DFT results

Q: What does rVV10 give for NbW3S7Te (P3m1)?
A: The unit cell volume (12 atoms) is 237.8 Å³.

Q: What does HISS give for CuPdSn8 (C222)?
A: The unit cell volume is 473.2 Å³ and the number of atoms in the cell is 20.

Q: What does MACE-MPA-0 (machine-learned potential) give for Cu2InAlO4 (P-3m1)?
A: The unit cell volume is 98.17 Å³ and the number of formula units Z is 1.

Task: estimate the PET-OMAD-S (machine-learned potential) result for PbTiN2 (P4/nmm).
Answer: unit cell volume 111.7 Å³ and number of atoms in the cell 8

Task: estimate the SCAN result for wolframite-type MgWO4 (P2/c).
Answer: unit cell volume (12 atoms) 130.3 Å³

Task: estimate the PET-OMat-S (machine-learned potential) result for PbMgSe2 (C2/m).
Answer: unit cell volume (16 atoms) 407.7 Å³ and volume per atom 25.48 Å³

Task: estimate the r2SCAN meta-GGA result for SrPdZn (P-6m2).
Answer: unit cell volume (Z = 1) 71.92 Å³

Task: estimate the r2SCAN meta-GGA result for AlBP2 (C2/m).
Answer: unit cell volume 251.5 Å³, number of atoms in the cell 16 and volume per atom 15.72 Å³